Calculated properties

At the r²SCAN level, Hf2Pt2GaSb (I-42d) shows an energy above hull of 0.0 meV/atom, a cohesive energy of 5.99 eV/atom, a density of 12.73 g/cm³ and a formation energy with spin-orbit coupling of -1.076 eV/atom. At the r²SCAN+U+rVV10 level, CsRbFeI4 (cesium rubidium iron iodide) (P-1, no. 2) shows an energy above hull of 0.0 meV/atom, a density of 4.21 g/cm³ and a formation energy with spin-orbit coupling of -1.192 eV/atom. According to r²SCAN+U, Na3NiIn2O6 (sodium nickel indium oxide) (C2/m, no. 12) has an energy above hull of 41 meV/atom and a density of 5.43 g/cm³. According to r²SCAN, Rb3MgCd2F9 (rubidium magnesium cadmium fluoride) (P-3m1, no. 164) has an energy above hull of 1 meV/atom, a cohesive energy of 3.93 eV/atom and a density of 4.76 g/cm³. At the r²SCAN level, In3(PO4)2 (I-43d, no. 220) shows an energy above hull of 0.0 meV/atom, a cohesive energy of 4.91 eV/atom and a density of 5.10 g/cm³. Experiment gives In3(PO4)2 (cubic) a density of 5.12 g/cm³ (calculated from X-ray cell). According to r²SCAN+rVV10, C14H14CdN4S2 (P21/c, no. 14) has an energy above hull of 196 meV/atom, a cohesive energy of 4.83 eV/atom and a density of 1.73 g/cm³. According to r²SCAN, CaLa2HfO6 (calcium lanthanum hafnium oxide) (P21/c, no. 14) has an energy above hull of 0.0 meV/atom, a cohesive energy of 7.02 eV/atom, a density of 6.79 g/cm³ and a formation energy with spin-orbit coupling of -3.684 eV/atom. At the r²SCAN level, LiZnAcF6 (lithium zinc actinium fluoride) (P312, no. 149) shows an energy above hull of 74 meV/atom, a cohesive energy of 4.84 eV/atom, a density of 5.47 g/cm³ and a formation energy with spin-orbit coupling of -3.526 eV/atom. At the r²SCAN+rVV10 level, C16H10BrN4O3Re (P-1, no. 2) shows an energy above hull of 251 meV/atom, a cohesive energy of 5.41 eV/atom, a density of 2.36 g/cm³ and a formation energy with spin-orbit coupling of -0.155 eV/atom. According to r²SCAN+rVV10, RbYbCl3 (rubidium ytterbium chloride) (P63/mmc, no. 194) has an energy above hull of 72 meV/atom, a cohesive energy of 3.90 eV/atom, a density of 4.04 g/cm³ and a formation energy with spin-orbit coupling of -2.475 eV/atom. At the r²SCAN level, KMgCl3·6H2O (C2/c, no. 15) shows an energy above hull of 0.0 meV/atom, a cohesive energy of 3.58 eV/atom and a density of 1.60 g/cm³. As measured, KMgCl3(H2O)6 (carnallite, Pnna) has a density of 1.61 g/cm³. According to r²SCAN+rVV10, Li4ErTm3Te8 (R-3m) (remark: 4f levels left out) has an energy above hull of 3 meV/atom, a density of 6.46 g/cm³ and a formation energy with spin-orbit coupling of -1.491 eV/atom. At the r²SCAN level, ZrIrSb (zirconium iridium antimonide) (F-43m, no. 216) shows an energy above hull of 0.0 meV/atom, a cohesive energy of 6.23 eV/atom, a density of 10.61 g/cm³ and a formation energy with spin-orbit coupling of -1.095 eV/atom. At the r²SCAN+rVV10 level, C14H17NO3 (Cc, no. 9) shows an energy above hull of 156 meV/atom, a cohesive energy of 4.83 eV/atom and a density of 1.33 g/cm³. At the r²SCAN level, Ca2Ru2O7 (calcium ruthenium oxide) (Ima2, no. 46) shows an energy above hull of 0.0 meV/atom, a cohesive energy of 5.31 eV/atom and a density of 4.91 g/cm³. At the r²SCAN level, CaBiTaO5 (calcium bismuth tantalum oxide) (Pbca, no. 61) shows an energy above hull of 30 meV/atom, a cohesive energy of 5.99 eV/atom, a density of 7.38 g/cm³ and a formation energy with spin-orbit coupling of -2.611 eV/atom.